Simulation summary

- Ni3Fe (space group I4/mmm, no. 139): DFT-PBEsol volume of the conventional unit cell 84.74 Å³, number of atoms in the cell 8
- RuTi8Ga7F48 (space group P-1, no. 2): DFT-HSE06 cell volume 874.9 Å³, number of formula units Z 1, volume per atom 13.67 Å³